First-principles data

[r2SCAN] cubic boron phosphide: band gap's slope at 300 K (by vibrations at a fixed lattice) = -0.14 meV/K, band gap's zero point shift (by vibrations at a fixed lattice) = -109 meV, band gap's shift at 300 K (by vibrations at a fixed lattice) = -127 meV
[r2SCAN] Al2Ag2Te3Se [C2]: band gap's slope at 300 K (by thermal expansion) = -0.06 meV/K, band gap's zero point shift (by thermal expansion) = -13 meV, band gap's shift at 300 K (by thermal expansion) = -21 meV
[r2SCAN] B4C (boron carbide) [Cm]: band gap's slope at 300 K (by vibrations at a fixed lattice) = -0.21 meV/K, band gap's zero point shift (by vibrations at a fixed lattice) = -215 meV, band gap's shift at 300 K (by vibrations at a fixed lattice) = -240 meV
[r2SCAN] Zn4Te3Se [P-43m]: band gap's slope at 300 K (by vibrations at a fixed lattice) = -0.30 meV/K, band gap's zero point shift (by vibrations at a fixed lattice) = -43 meV, band gap's shift at 300 K (by vibrations at a fixed lattice) = -112 meV
[r2SCAN] Sn2CdBeP4 [I-4]: band gap's slope at 300 K (by vibrations at a fixed lattice) = -0.33 meV/K, band gap's zero point shift (by vibrations at a fixed lattice) = -66 meV, band gap's shift at 300 K (by vibrations at a fixed lattice) = -133 meV
[r2SCAN] karrooite (magnesium dititanate) [Cmcm]: band gap's slope at 300 K = -0.40 meV/K, band gap's zero point shift = -545 meV, band gap's shift at 300 K = -592 meV, band gap's change from 0 to 300 K = -47 meV, mean electronic permittivity = 4.70
[r2SCAN] InAl3As4 [P-43m]: band gap's slope at 300 K (by vibrations at a fixed lattice) = -0.40 meV/K, band gap's zero point shift (by vibrations at a fixed lattice) = -67 meV, band gap's shift at 300 K (by vibrations at a fixed lattice) = -152 meV